r²SCAN+SOC run on Mo2WPt6Cu3 in Cmmm, +1% biaxial strain in the (001) plane finished: average DOS within approximately ±0.4 eV of the Fermi level = 0.523 states/eV per atom
HSE06 hybrid DFT run on Sr4Ag in Pm-3m, neutral hydrogen interstitial, cell size N_atoms = 35 finished: average DOS within approximately ±0.4 eV of the Fermi level = 0.830 states/eV per atom